r2SCAN+rVV10 gives Mn(NH2)2 in I-42d a conventional cell volume of 260.7 Å³ and a number of formula units Z of 4.